Calculated properties

| Crystal | Symmetry | System | Method | Cleavage energy [J/m²] |
|---|---|---|---|---|
| S2Sb | C2/m | nanosheet, 4 layers | rVV10 | 0.6 |